{"formula": "scandium orthotantalate", "sg": "I41md", "case": "temperature: 300", "xc": "PET-OMAD, anharmonic (SCPH) (on a structure that the potential relaxed and DFT didn't)", "lowest static phonon frequency in the supercell at 300 K (SCPH, machine-learned potential) [cm⁻¹]": 50, "static frequency of the softest cell-doubling mode at 300 K (SCPH, machine-learned potential) [cm⁻¹]": 56, "static-limit frequency of the softest q = 0 optical phonon (if polar) at 300 K from SCPH with a machine-learned force field [cm⁻¹]": 92, "anharmonicity measure σ^A at 300 K (SCPH, MLIP)": 0.23, "vibrational free energy at 300 K from SCPH with a machine-learned potential [meV per atom]": 41.6, "temperature above which the structure is dynamically stable by SCPH with a machine-learning interatomic potential [K]": 0.0}
{"formula": "Y2Ti3O9", "sg": "Cc", "case": "temperature: 300", "xc": "PET-MAD, anharmonic (SCPH), on a structure that the potential relaxed and DFT didn't", "lowest static phonon frequency in the supercell at 300 K (SCPH, machine-learned potential) [cm⁻¹]": 38, "static frequency of the softest cell-doubling mode at 300 K (SCPH, machine-learned potential) [cm⁻¹]": 38, "static-limit frequency of the softest q = 0 optical phonon (if polar) at 300 K from SCPH with a machine-learned force field [cm⁻¹]": 51, "SCPH anharmonicity parameter σ at T = 300 K with quantum nuclear motion, using a machine-learning interatomic potential": 0.24, "vibrational free energy at 300 K from SCPH with a machine-learned potential [meV per atom]": 43.8, "temperature above which the structure is dynamically stable by SCPH with a machine-learning interatomic potential [K]": 0.0}
{"formula": "LaAcO2Te", "sg": "Cmcm", "case": "temperature: 300", "xc": "PET-MAD, anharmonic (SCPH), on a structure that the potential relaxed and DFT didn't", "lowest static phonon frequency in the supercell at 300 K (SCPH, machine-learned potential) [cm⁻¹]": 21, "static frequency of the softest cell-doubling mode at 300 K (SCPH, machine-learned potential) [cm⁻¹]": 32, "static-limit frequency of the softest q = 0 optical phonon (if polar) at 300 K from SCPH with a machine-learned force field [cm⁻¹]": 74, "anharmonicity measure σ^A at 300 K (SCPH, MLIP)": 0.21, "vibrational free energy at 300 K from SCPH with a machine-learned potential [meV per atom]": -17.0, "temperature above which the structure is dynamically stable by SCPH with a machine-learning interatomic potential [K]": 0.0}
{"formula": "BaAuSnBi", "sg": "Cmcm", "case": "temperature: 300", "xc": "PET-OMAD, anharmonic (SCPH), on a structure that the potential relaxed and DFT didn't", "lowest static phonon frequency in the supercell at 300 K (SCPH, machine-learned potential) [cm⁻¹]": 8, "static frequency of the softest cell-doubling mode at 300 K (SCPH, machine-learned potential) [cm⁻¹]": 15, "anharmonicity measure σ^A at 300 K (SCPH, MLIP)": 0.50, "vibrational free energy at 300 K from SCPH with a machine-learned potential [meV per atom]": -84.3, "temperature above which the structure is dynamically stable by SCPH with a machine-learning interatomic potential [K]": 0.0}